DFT results

formula; symmetry; method; volume of the conventional unit cell [Å³]; number of formula units Z
tetragonal intermetallic HfTiIn; #129; r²SCAN; 128.2; 2